Calculated properties

Within self-consistent phonons (a learned potential corrected by r2SCAN+U, on DFT's structure as the potential relaxed it when warm), K2TiW3O12 (Pn-3m, #224) (temperature: 600) is found to have a vibrational contribution to the free energy at 600 K from SCPH with an r2SCAN+U-corrected interatomic potential of -46.1 meV/atom, a phonon entropy S_ph(600 K) within SCPH (MLFF corrected to r2SCAN+U) of 605 J/(mol K) and a SCPH anharmonicity parameter σ at T = 600 K with an r2SCAN+U-corrected interatomic potential and no zero-point fluctuations of 0.55.